Boltzmann equation in the hybrid HSE06 run on BeMgTe2 (I-42d, tetragonal) finished: ratio of coherences' conductivity κ_C to total lattice thermal conductivity at 300 K (Boltzmann equation, HSE06) = 0.62 %, anisotropy factor κ_lat(max)/κ_lat(min) at T = 300 K from the BTE with the HSE06 hybrid functional = 1.15, lattice contribution to the thermal conductivity at 300 K, minimized over direction (Boltzmann equation, HSE06 hybrid functional) = 14.78 W m⁻¹ K⁻¹, HSE06-BTE average phonon linewidth normalized by frequency at 300 K = 0.45 %, average κ_L at 300 K (HSE06, BTE) = 16.24 W m⁻¹ K⁻¹, average lattice thermal conductivity at 300 K for a grain size of 20 nm (HSE06) = 3.09 W m⁻¹ K⁻¹
Boltzmann equation in the hybrid HSE06 run on monoclinic Ho2O3 finished: ratio of coherences' conductivity κ_C to total lattice thermal conductivity at 300 K (Boltzmann equation, HSE06) = 11.97 %, anisotropy factor κ_lat(max)/κ_lat(min) at T = 300 K from the BTE with the HSE06 hybrid functional = 1.40, phonon thermal conductivity κ_ph at 300 K in the direction of poorest heat conduction, calculated with HSE06 = 3.49 W m⁻¹ K⁻¹, HSE06-BTE average phonon linewidth normalized by frequency at 300 K = 3.85 %, average κ_L at 300 K (HSE06, BTE) = 4.05 W m⁻¹ K⁻¹
Boltzmann equation in the hybrid HSE06 run on Tm2O2S (P-3m1, trigonal) finished: ratio of coherences' conductivity κ_C to total lattice thermal conductivity at 300 K (Boltzmann equation, HSE06) = 0.68 %, HSE06 anisotropy ratio (max/min) of the lattice thermal conductivity at 300 K = 1.55, phonon thermal conductivity κ_ph at 300 K in the direction of poorest heat conduction, calculated with HSE06 = 10.77 W m⁻¹ K⁻¹, mean relative phonon linewidth at 300 K (HSE06) = 1.1 %, average κ_L at 300 K (HSE06, BTE) = 14.68 W m⁻¹ K⁻¹